Ni5FeO4(BO3)2 (Pmc21) by r2SCAN+U -> net moment 0.00 μB/formula unit
Cd2HfNbO6 (R3) by DFT-HSE06 -> net moment 0.00 μB/formula unit
I2Nb40Rb2Sb11Te4 (Imm2) by DFT-PBEsol -> net moment 0.00 μB/formula unit
Cl6TiZr (P-31m) by DFT-r2SCAN (remark: another spin order may be lower) -> net moment 0.59 μB/formula unit
Ag6Au5K3Pd4 (P6/mmm) by DFT-r2SCAN -> net moment 0.00 μB/formula unit
Mg6S5Se (C2/m) by DFT-HSE06 -> net moment 0.00 μB/formula unit
I2NO2Rb3 (C2) by r2SCAN+rVV10 -> net moment 0.00 μB/formula unit
cubic perovskite SrFeO3 (Pm-3m) by DFT-r2SCAN -> net moment 4.0 μB/formula unit
Cs2NpS4Sn (P2/m) by r2SCAN+rVV10 -> net moment 0.00 μB/formula unit
Cs4S5Te (P21/m) by DFT-r2SCAN -> net moment 0.00 μB/formula unit
Mg3Fe2PdO4(BO3)2 (Pbam) by r2SCAN+U -> net moment 0.00 μB/formula unit
elpasolite CrCs2F6K by DFT-HSE06 -> net moment 3.0 μB/formula unit